{"formula": "Fe6CoSi", "sg": "P4/mmm", "case": "(101) surface, ending in 2 Fe over 2 Fe and CoSi and, on the other side, ending in 2 Fe over CoSi", "xc": "r2SCAN", "γ_avg [J/m^2]": 2.61, "average of the principal surface stresses (mean of both faces, tension positive) [N/m]": 1.5}
{"formula": "Ag2HgGeTe3Se", "sg": "#8", "xc": "HSE06 with spin–orbit coupling", "intrinsic S at 300 K [uV/K]": -270, "intrinsic S at 600 K [uV/K]": -201, "intrinsic S at 900 K [uV/K]": -164}
{"formula": "Sc2TeSe2", "sg": "Immm", "case": "(011) surface", "xc": "r²SCAN+rVV10", "valence band maximum below the vacuum level [eV]": 5.75}
{"formula": "discandium carbide(0001) surface", "sg": "#164", "xc": "r2SCAN", "WF [eV]": 3.77}
{"formula": "C15H11NO2S6", "sg": "#2", "xc": "r²SCAN+rVV10", "effective mass of holes at an angle of 26° to [110] [mₑ]": 4.0, "effective mass of holes at an angle of 17° to [10−1] [mₑ]": 6.8, "hole effective mass at 20° from the normal to the ac plane [mₑ]": 13}
{"formula": "Cs2K3TlI6", "sg": "#12", "xc": "r²SCAN+rVV10", "cesium 5p occupation number per atom": 6.0, "occupied Cs 5p band center relative to the valence band maximum [eV]": -7.20, "potassium 3p occupation number per atom": 6.0, "occupied K 3p band center relative to the valence band maximum [eV]": -12.59, "thallium 6s occupation number per atom": 2.0, "occupied Tl 6s band center relative to the valence band maximum [eV]": -3.72}
{"formula": "Be2Si2PAs3", "sg": "#5", "xc": "HSE06", "electron effective mass m* [mₑ]": 0.35}
{"formula": "cubic Y2O3 (110)/cubic SrTiO3 (110) interface", "xc": "r²SCAN+rVV10 with HSE06 band edges", "valence band lineup (film measured from the substrate) [eV]": 0.506, "conduction band lineup (film measured from the substrate) [eV]": 2.85}
{"formula": "CsKFeCl4", "sg": "P21", "xc": "r²SCAN+U+rVV10", "V_zz(Cs) [×10²¹ V/m²]": 2.88, "η of the EFG at Cs": 0.94, "magnitude of e²qQ/h at the Cs site [MHz]": 0.239, "highest Cs NQR frequency [MHz]": 0.046, "V_zz(K) [×10²¹ V/m²]": -1.19, "η of the EFG at K": 0.72}
{"formula": "Pr2ThS5", "sg": "#62", "xc": "r2SCAN", "B/G": 1.88, "compressional wave velocity [km s⁻¹]": 4.69, "speed of sound (transverse waves) [km s⁻¹]": 2.62, "Debye-averaged speed of sound [km s⁻¹]": 2.92, "characteristic Debye temperature Θ [K]": 301, "κ_L,min [W m⁻¹ K⁻¹]": 0.66}
{"formula": "cadmium monosulfide", "sg": "#59", "case": "at a temperature of 300 K", "xc": "r²SCAN+rVV10", "size of cubic forces relative to harmonic forces in per cent for classical thermal motion": 24, "percentage contribution of four-phonon processes to the scattering of heat-carrying phonons": 23, "percentage contribution of tunneling to thermal conductivity": 5}
{"formula": "PdF2", "sg": "P21/c", "xc": "HSE06", "computed E_g (1L) [eV]": 3.17}